Simulation summary

MoSi2-type Zr2Pd (I4/mmm)
functional: r2SCAN
density of states at the Fermi level: 0.61 per eV per atom

MgHfFe4 (F-43m)
functional: r2SCAN
density of states at the Fermi level: 1.23 per eV per atom

HfFe2Si2 (I4/mmm)
functional: r2SCAN
density of states at the Fermi level: 0.26 per eV per atom

Ti3Pd2Al2 (R-3m)
functional: r2SCAN
density of states at the Fermi level: 0.33 per eV per atom

Sc2AgGa9 (P4/mmm)
functional: r2SCAN
density of states at the Fermi level: 0.35 per eV per atom

La4Zn2In (R-3m)
functional: r2SCAN
density of states at the Fermi level: 0.86 per eV per atom

MgCoSi3 (Cmmm)
functional: r2SCAN
density of states at the Fermi level: 0.38 per eV per atom

TaNi4Ga (C2/m)
functional: r2SCAN
density of states at the Fermi level: 0.43 per eV per atom

Sr2Cu5Zn5 (Pmmm)
functional: r2SCAN
density of states at the Fermi level: 0.39 per eV per atom

UPu5P6 (C2/m)
functional: r2SCAN
density of states at the Fermi level: 0.56 per eV per atom

TmPdAl (Pnma)
functional: r2SCAN
density of states at the Fermi level: 0.39 per eV per atom

Ti2NiAl (P4/mmm)
functional: r2SCAN
density of states at the Fermi level: 0.61 per eV per atom